formula, space group, theory, result
LaTcSiH, P4/nmm, r2SCAN meta-GGA, volume of the unit cell 138.3 Å³; number of formula units Z 2
CGSe, "I4₁/amd, #141", MACE-MPA-0 (machine-learned potential), volume of the unit cell (16 atoms) 301.9 Å³